Calculated properties

Q: What does r2SCAN+rVV10 give for tetragonal Ag2MgGeO4 (space group I-4, tetragonal)?
A: The magnetic moment is 0.00 μB per formula unit.

Q: What does r2SCAN+rVV10 give for monoclinic MnIn16Ga18SiAs36 (space group Pm, monoclinic)?
A: The magnetic moment is 0.00 μB/formula unit.